DFT results

crystal; space group; theory; result
KGdMgS₃; P2₁/m; HSE06; calculated energy band gap 3.72 eV
SrF₂ (111)/Rb₂TeCl₆ (111) interface; -; r²SCAN+rVV10; "ideal work of separation (W_sep) 0.350 J/m^2; shortest interatomic distance across the interface 2.65 angstrom; interface dipole barrier 0.512 eV"
Sc₆IrGa₂; Immm; r²SCAN; "distance between nearest gallium atoms 2.43 angstrom; d_NN(Sc–Ga) 2.68 angstrom; d_NN(Sc–Ir) 2.70 angstrom"
YBi₂CuO₄Br₂; I-4m2; HSE06; formation energy -1.71 eV/atom